Computed values

Within r2SCAN+rVV10, Pd$_{2}$BaP$_{2}$ (I4/mmm) is found to have a cell volume of 207.0 Å³ and a number of formula units Z of 2.
Ba2HfZrN4 (Pmma) was studied in r2SCAN, where its cell volume (16 atoms) equals 289.4 Å³.
Within PBEsol, BaGa2H (P3m1) is found to have a cell volume of 81.76 Å³ and a number of formula units Z of 1.
Within r2SCAN, tetragonal TlSe is found to have a cell volume (16 atoms) of 470.1 Å³.
Within r2SCAN+D4, Ta$_{3}$Te$_{4}$S$_{2}$ (C2/m) is found to have a cell volume (18 atoms) of 459.2 Å³.
Within r2SCAN+U+rVV10, WNiO$_{4}$ (P2$_{1}$/c) is found to have a cell volume of 129.8 Å³ and a number of formula units Z of 2.
Within r2SCAN, CrTlTe$_{2}$ (P$\bar{3}$m1) is found to have a cell volume (4 atoms) of 116.4 Å³ and a volume per atom of 29.10 Å³.
Within r2SCAN, Mn$_{3}$Si (I$\bar{4}$) is found to have a cell volume (32 atoms) of 440.0 Å³.
Within PBE+D3(BJ), MoTaSe$_{4}$ (C2/m) is found to have a cell volume (Z = 4) of 489.8 Å³ and a volume per atom of 20.41 Å³.
Cu$_{7}$Ni$_{5}$ (P3m1) was studied in PBEsol, where its cell volume (Z = 1) equals 130.9 Å³ and its volume per atom equals 10.91 Å³.
Ti$_{4}$Mg$_{3}$GeO$_{12}$ (R$\bar{3}$) was studied in r2SCAN, where its cell volume (hexagonal axes, 120 atoms) equals 1368 Å³ and its volume per atom equals 11.40 Å³.
D019 YAl3 (P63/mmc) was studied in PET-MAD-S 1.6 (machine-learned potential), where its cell volume (Z = 2) equals 156.6 Å³.